DFT results

At the G₀W₀@r2SCAN, before the exciton level, LiAlMo₂O₈ (P-1, No. 2) shows a calculated band gap by G0W0, before the exciton of 6.07 eV.